| Crystal | Space group | Theory | Remark | Total spin moment [μB per formula unit] |
|---|---|---|---|---|
| ScMnPb | P63/mmc | r²SCAN+rVV10 | another spin order may be lower | 3.14 |
| CoFeO(PO4) | C2/c, monoclinic | r²SCAN+U | - | 0.00 |